DFT-HSE06 predicts that an iron dopant on a zinc site (FeZn) in Zn4Cu2Sr9O14 in C2/m (Wyck. 4i, x/a = 0.39, y/b = 0, z/c = 0.8) has a (0/+) CTL above the VBM of 2.38 eV and a (0/+) CTL below the CBM of 1.25 eV.
DFT-HSE06 predicts that a hydrogen interstitial defect (H_i) in ordered Zr0.75Ti0.25O2 in I-42m has a (0/+) CTL above the VBM of 4.11 eV, a (0/+) CTL below the CBM of 1.02 eV, a (-/0) CTL above the VBM of 4.17 eV and a (-/0) CTL below the CBM of 0.96 eV.
PBE0 gives a fluorine dopant on an oxygen site paired with a carbon dopant on an oxygen site (FO–CO) in α-quartz silica (remark: the host may rearrange around C_O–F_O(+3); C_O–F_O(+3) may not be converged; C_O–F_O(+1) has rearranged away from the named sites) a (+/3+) CTL above the VBM of 1.45 eV.
r2SCAN with HSE06 band edges predicts that a fluorine dopant on a selenium site (FSe) in kesterite ZnAg2SiSe4 has a (-/+) CTL above the VBM of 1.76 eV and a (-/+) CTL below the CBM of 0.21 eV.
DD-RSH-CAM gives a strontium interstitial (Sr_i) in ThSrBr6 in Pmma (remark: further charges may be stable) a (+/2+) CTL above the VBM of 4.27 eV and a (+/2+) CTL below the CBM of 0.56 eV.
DFT-HSE06 predicts that a copper vacancy (VCu) in ordered CuIn0.5Ga0.5S2 in I-4 (crystallographic site 2a located at 0, 0, 0) has a (-/0) CTL above the VBM of 0.08 eV and a (-/0) CTL below the CBM of 1.59 eV.
DD-RSH-CAM predicts that a hydrogen interstitial defect (H_i) in yttrium oxytelluride (Y2O2Te) in I4/mmm has a (-/+) CTL above the VBM of 0.72 eV and a (-/+) CTL below the CBM of 1.21 eV.
DFT-HSE06 predicts that Pd on Sb's site in CuPdSbS3 in P212121 has a (-/0) CTL above the VBM of 0.30 eV and a (-/0) CTL below the CBM of 1.04 eV.
DFT-HSE06 gives a europium dopant on a mercury site (EuHg) in ordered Mg0.25Hg0.25Cd0.5S in I-42m a (0/+) CTL above the VBM of 0.67 eV and a (0/+) CTL below the CBM of 1.55 eV.
DFT-HSE06 gives substitutional selenium paired with substitutional indium (SeSi–InSi) in silicon (Si) a (0/+) CTL above the VBM of 0.94 eV and a (0/+) CTL below the CBM of 0.21 eV.
r2SCAN with HSE06 band edges predicts that O vacancy in MgSO4 in Cmcm (site 8g at 0.23 0.46 0.25) (remark: further charges may be stable) has a (+/2+) CTL above the VBM of 0.62 eV, a (+/2+) CTL below the CBM of 7.17 eV, a (0/+) CTL above the VBM of 1.87 eV and a (0/+) CTL below the CBM of 5.92 eV.
DFT-HSE06 predicts that As on Ge's site in GeSiSe3 in C2/m has a (-/+) CTL above the VBM of 0.77 eV and a (-/+) CTL below the CBM of 0.78 eV.
DFT-HSE06 predicts that a tellurium dopant on an arsenic site (TeAs) in Ga2CaAs2 in P63/mmc has a (0/+) CTL above the VBM of 0.47 eV and a (0/+) CTL below the CBM of 0.01 eV.
r2SCAN with HSE06 band edges gives a germanium interstitial (Ge_i) in magnesium germanium arsenide (MgGeAs2) in I-42d (remark: further charges may be stable) a (+/2+) CTL above the VBM of 0.75 eV, a (+/2+) CTL below the CBM of 0.76 eV, a (0/+) CTL above the VBM of 0.98 eV and a (0/+) CTL below the CBM of 0.53 eV.
DFT-HSE06 predicts that a magnesium dopant on a gallium site (MgGa) in Al2GaCu3Se6 in C2 has a (-/0) CTL above the VBM of 0.08 eV and a (-/0) CTL below the CBM of 1.83 eV.
r2SCAN with HSE06 band edges gives a bromine antisite on the oxygen site (BrO) in K3B6O10Br in R3m (9b position, fractional coordinates 0.22, 0.78, 0.49) a (-/+) CTL above the VBM of 4.15 eV and a (-/+) CTL below the CBM of 2.50 eV.
DFT-HSE06 gives interstitial Se in MgZn7Se8 in F-43m (remark: further charges may be stable) a (0/2+) CTL above the VBM of 0.31 eV and a (0/2+) CTL below the CBM of 2.18 eV.
r2SCAN with HSE06 band edges gives Al on C's site in ScAl3C3 in P63/mmc (site 4f at 1/3 2/3 0.09) (remark: further charges may be stable) a (-/0) CTL above the VBM of 0.71 eV and a (-/0) CTL below the CBM of 0.03 eV.
r2SCAN with HSE06 band edges predicts that a carbon dopant on a nitrogen site (CN) in GaMg2SbN4 in Pmn21 (4b position, fractional coordinates 0.25, 0.18, 0.61) has a (-/0) CTL above the VBM of 1.81 eV and a (-/0) CTL below the CBM of 0.83 eV.
r2SCAN with HSE06 band edges gives a cobalt dopant on a zirconium site (CoZr) in Zr2ON2 in P1 (crystallographic site 1a located at 0.53, 0.27, 0.33) a (2-/-) CTL above the VBM of 1.50 eV, a (2-/-) CTL below the CBM of 1.15 eV, a (3-/2-) CTL above the VBM of 2.42 eV and a (3-/2-) CTL below the CBM of 0.23 eV.
r2SCAN+rVV10 with HSE06 band edges gives O on Te's site in InSiTe3 in C2/m (site 8j at 0.24 0.17 0.74) a (0/2+) CTL above the VBM of 0.48 eV and a (0/2+) CTL below the CBM of 0.62 eV.
r2SCAN with HSE06 band edges predicts that a terbium dopant on a magnesium site (TbMg) in sodalite-type Mg4P6N12S (remark: 4f levels left out) has a (0/+) CTL above the VBM of 5.27 eV and a (0/+) CTL below the CBM of 1.09 eV.
DFT-HSE06 predicts that Al on Sn's site in rutile SnO2 in P42/mnm has a (0/+) CTL above the VBM of 0.28 eV, a (0/+) CTL below the CBM of 2.57 eV, a (-/0) CTL above the VBM of 0.75 eV and a (-/0) CTL below the CBM of 2.09 eV.
DD-RSH-CAM gives a fluorine dopant on an oxygen site (FO) in calcium peroxide (CaO2) in C2/c a (0/+) CTL above the VBM of 2.52 eV, a (0/+) CTL below the CBM of 5.23 eV, a (-/0) CTL above the VBM of 3.69 eV and a (-/0) CTL below the CBM of 4.05 eV.